DFT results

At the r2SCAN+rVV10 level, Be3ZnKF9 (P-6c2, #188) shows a total magnetic moment per formula unit of 0.00 μB.
According to r2SCAN, NbN (niobium nitride) (Fm-3m, #225) has a total magnetic moment of 0.00 μB per formula unit.